DFT results

Compound	Space group	Method	Result
NiFeK2Cl6	C2	PBEsol	cell volume V (Z = 2) 524.5 Å³; volume per atom 26.22 Å³
Mg5CaP4	P-3m1	mBEEF	unit-cell volume (10 atoms) 203.2 Å³
NbC2	P6/mmm	HSEsol	unit-cell volume (3 atoms) 25.79 Å³
FrMn5Se8	C2/m	r2SCAN	cell volume V (28 atoms) 655.8 Å³
MoVIr2	P4/mmm	TM	unit cell volume (4 atoms) 56.49 Å³; volume per atom 14.12 Å³
AlNaGe	P4/nmm	r²SCANh	unit cell volume 126.4 Å³; number of atoms in the cell 6
Ba4SiGeO4Se4	Pm	MACE-MPA-0 (machine-learned potential)	volume of the unit cell 341.0 Å³; number of formula units Z 1
MoMn3CoN5	P6_3mc	r2SCAN	volume of the conventional unit cell 184.0 Å³; number of atoms in the cell 20
PtIr3	P4/mmm	r2SCAN	cell volume V (4 atoms) 57.92 Å³
SnCa3	P6_3/m	PET-OMat-S (machine-learned potential)	conventional cell volume (8 atoms) 257.2 Å³; volume per atom 32.15 Å³
In2TiLa5N2	I4/mmm	SevenNet-0 (machine-learned potential)	volume of the conventional unit cell 493.0 Å³; number of atoms in the cell 20
Co3Fe2Ni2	R3m	PBEsol	conventional cell volume (hexagonal axes, Z = 3) 222.3 Å³
TiInMgS4	Imma	r2SCAN	conventional cell volume 596.7 Å³; number of atoms in the cell 28
ordered Ge1.5Si1.5N4	C2	PET-MAD-S 1.6 (machine-learned potential)	conventional cell volume (28 atoms) 289.6 Å³; volume per atom 10.34 Å³
ordered BiSbS1.5Te1.5	R-3m	HSE06+D3(BJ)	unit-cell volume (hexagonal axes, 30 atoms) 820.7 Å³
SbSe	P-3m1	sX-LDA	cell volume V 313.5 Å³; number of formula units Z 6
Al4IrPt2Cu	Cmmm	r2SCAN	cell volume V (16 atoms) 220.9 Å³
Ru2LaB2	Fddd	HSE06	volume of the unit cell (Z = 8) 595.7 Å³
AlNi2Sr	R-3m	HSE12	unit cell volume (hexagonal axes) 234.1 Å³; number of formula units Z 3
ordered ZnS0.5Se0.5	R3m	PBEsol	unit cell volume (hexagonal axes) 249.5 Å³; number of atoms in the cell 12
strontium dioxide	Immm	r2SCAN	unit cell volume (Z = 8) 364.6 Å³
MgSr2Sb2	Cmc2_1	HSE06	unit cell volume (Z = 4) 683.9 Å³
V2O2(CO3)	C2/c	r2SCAN	cell volume 311.7 Å³; number of formula units Z 4; volume per atom 9.740 Å³
tungsten monosulfide	I4_1md	r²SCAN+SOC	unit cell volume 115.6 Å³; number of formula units Z 4
rock salt terbium(III) nitride	-	revPBE+D3	unit-cell volume (Z = 4) 117.9 Å³
AlTa5	Cmmm	r²SCAN+rVV10	cell volume (12 atoms) 209.9 Å³
titanium triselenide	P2_1/m	LDA	cell volume 160.6 Å³; number of atoms in the cell 8
AsSCl	P3m1	HSE06+D3(BJ)	unit cell volume (3 atoms) 64.75 Å³
Al3CuPr	I4mm	PBEsol	unit cell volume 185.4 Å³; number of atoms in the cell 10
Cr3Hf4N7	C2/m	PBEsol	unit cell volume (Z = 2) 289.1 Å³
NaCl-type strontium monoxide	-	MACE-MPA-0 (machine-learned potential)	conventional cell volume (Z = 4) 140.4 Å³
MnCoSi2N4	P222_1	r2SCAN	unit cell volume 164.5 Å³; number of formula units Z 2